formula  symmetry  method  result
LiAsSe2  Cc  r2SCAN meta-GGA  refractive indices for light polarised (at θ = 59° from z and φ = 0° from x) 2.647; refractive indices for light polarised (along b) 3.206; refractive indices for light polarised (at θ = 31° from z and φ = 180° from x) 3.304
tetragonal AgAl5Se8  P-42m, no. 111  r²SCAN and r²SCAN+rVV10  refractive indices for light polarised (across c) 2.373; refractive indices for light polarised (along c) 2.380
monoclinic CaMg2Al2N4  Cm, no. 8  r2SCAN meta-GGA  refractive indices for light polarised (along b) 2.163; refractive indices for light polarised (along c) 2.170; refractive indices for light polarised (at θ = 46° from z and φ = 0° from x) 2.216
orthorhombic CdBeTe2  Pmc21, no. 26  r²SCAN and r²SCAN+rVV10  refractive indices for light polarised (along a) 2.640; refractive indices for light polarised (along b) 2.713; refractive indices for light polarised (along c) 2.714